Simulation summary

HSE06 run on tetragonal Nb₂Ag (P4/nmm) finished: formation energy = 0.14 eV/atom
r2SCAN+U run on triclinic KNp₂Cl₈ (P1̄) finished: volume = 26.1 Å³/atom
r2SCAN run on SrZnPF (P4/nmm), (100) surface, ending in SrZnPF over SrZnPF, from the bulk band edges finished: surface ionization energy = 3.83 eV
r2SCAN+rVV10 run on IrSCl (P3m1) finished: nearest neighbours (Ir–S) = 2.29 Å, nearest neighbours (Ir–Cl) = 2.52 Å
r2SCAN run on cubic Ba₂AmOsO₆ (Fm3̄m) finished: field gradient Vzz (Ba) = -0.84 ×10²¹ V/m², field gradient's asymmetry (Ba) = 0.00, quadrupole coupling size (Ba) = 4.77 MHz, highest NQR line (Ba) = 2.38 MHz, field gradient Vzz (O) = 5.32 ×10²¹ V/m², field gradient's asymmetry (O) = 0.00
r2SCAN+rVV10 run on marcasite-type NiSb₂(010)/tetragonal Rb₂HgO₂(110) stack, coincidence cell 2 (remark: this method failed a lab check: work of separation) finished: work of separation = 0.467 J/m²
r2SCAN run on orthorhombic Pt₂InSb (Pbcm) finished: states at Fermi level with spin-orbit coupling = 0.38 per eV per atom
r2SCAN run on triclinic Nd₈PoO₃(AsO₄)₇F (P1) finished: density = 6.13 g/cm³, energy above competing phases = 35 meV/atom
r2SCAN+U run on monoclinic Sr₇Mn₄O₁₃ (P2₁/c) finished: bulk over shear modulus = 1.70, longitudinal sound speed = 5.64 km/s, transverse sound speed = 3.24 km/s, mean sound speed = 3.60 km/s, Debye temperature = 444 K, minimum lattice thermal conductivity = 1.2 W/(m K)
r2SCAN+rVV10 run on cubic K₃BiTe₃ (P2₁3) finished: bulk modulus = 13 GPa
r2SCAN+U run on tetragonal MnPaGe₂O₈ (I4̄m2) finished: field gradient Vzz (Mn) = -5.86 ×10²¹ V/m², field gradient's asymmetry (Mn) = 0.00, quadrupole coupling size (Mn) = 46.7 MHz, highest NQR line (Mn) = 14.0 MHz
LDA run on Sr2PtCu (R3m), on the lattice of Sr2NiCu finished: density of states within about 0.2 eV of the Fermi level = 0.730 states/eV per atom, mean Fermi velocity = 3.971 10⁵ m/s
HSE06 run on orthorhombic HfTi₂SiO₈ (Cmm2), under 1.5 GPa pressure finished: lattice constant a = 6.377 Å, lattice constant b = 6.442 Å, lattice constant c = 5.916 Å, density = 5.880 g/cm³, mean distance to the nearest neighbour = 1.863 Å, shortest distance from Ti to its first shell of neighbours = 1.917 Å
PBEsol run on monoclinic Ga₃NSb₂ (Cm) finished: volume = 21.5 Å³/atom
r2SCAN+U run on rhombohedral Fr₃Mn₂O₈ (R3̄m) finished: volume = 20.8 Å³/atom
r2SCAN with HSE06 band edges run on delafossite silver indium oxide, native O interstitial, Δμ from equilibrium with the host's decomposition products (remark: further charges may be stable) finished: formation energy with Fermi level at valence band top (charge 0) = 1.84 eV, formation energy with Fermi level at valence band top (charge -1) = 3.64 eV
HSE06+SOC run on monoclinic Ag₂HgSiTe₂Se₂ (C2), mobile holes (h⁺) finished: Seebeck coefficient at 900 K (doping 1e+18 per cm³) = 591 μV/K, Seebeck coefficient at 900 K (doping 1e+19 per cm³) = 479 μV/K, Seebeck coefficient at 900 K (doping 1e+20 per cm³) = 294 μV/K, Seebeck coefficient at 900 K (doping 1e+21 per cm³) = 137 μV/K
r2SCAN+U run on orthorhombic CrRhO₄ (Cmmm) finished: elastic constant (C44) = 149 GPa, elastic constant (C55) = 104 GPa, elastic constant (C66) = 30.2 GPa
r2SCAN run on TiRuPtGa (I-4m2) finished: permittivity at 633 nm (ε1) = 17, permittivity at 633 nm (ε2) = 25
PBEsol run on orthorhombic YPd (Cmcm) finished: density = 7.516 g/cm³, mean distance to the nearest neighbour = 2.873 Å, lattice constant a = 3.675 Å, lattice constant b = 10.37 Å, lattice constant c = 4.528 Å, mean distance from the Pd site to its 9 nearest neighbours = 2.932 Å
PBEsol run on orthorhombic SrZn₂O₃ (Cmmm) finished: lowest optical phonon at the zone centre (negative if imaginary) = -118.0 cm⁻¹
r2SCAN+U+rVV10 run on triclinic C₇H₉CoNO₇ (P1̄) finished: electrons per atom (filled shells, N 2p) = 3.6, band centre from the valence band top (filled shells, N 2p) = -4.66 eV, electrons per atom (filled shells, H 1s) = 0.5, band centre from the valence band top (filled shells, H 1s) = -6.93 eV, electrons per atom (filled shells, Co 3d) = 7.2, band centre from the valence band top (filled shells, Co 3d) = -2.20 eV
r2SCAN run on orthorhombic Mg₂Pt₃In (Cmmm) finished: field gradient Vzz (Mg) = -0.83 ×10²¹ V/m², field gradient's asymmetry (Mg) = 0.10, quadrupole coupling size (Mg) = 3.97 MHz, highest NQR line (Mg) = 1.19 MHz, field gradient Vzz (In) = 1.75 ×10²¹ V/m², field gradient's asymmetry (In) = 0.83
r2SCAN+U run on orthorhombic LiMnFeO₄ (Imma), temperature: 600 K finished: lattice thermal conductivity within one 100 nm grain (a) = 6.6 W/(m K), lattice thermal conductivity within one 100 nm grain (b) = 5.2 W/(m K), lattice thermal conductivity within one 100 nm grain (c) = 5.3 W/(m K)